- YOI (space group P4/nmm): HSE06+D3 volume 22.4 A^3/atom
- Li3Ag9Au4Te8 (space group C2): r2SCAN+rVV10 volume 23.1 A^3/atom